- Ag3SbS4 (I-42m), Ag vacancy (V_Ag), position 2a, x/a = 0, y/b = 0, z/c = 0: r2SCAN with HSE06 band edges ε(0/-1) − E_v 0.08 eV, E_c − ε(0/-1) 1.08 eV
- NiPtF6 (R-3), +1.5% (10-10) biaxial strain, out-of-plane dimension fixed: SevenNet-0 (machine-learned potential) lowest zone-center optical phonon frequency (negative if imaginary) 118.7 1/cm